DFT results

Q: What does PET-OMAD-S (machine-learned potential) give for In4PAs3 [Pm] (remark: without LO-TO splitting)?
A: The highest optical phonon frequency at Γ is 299 cm^-1.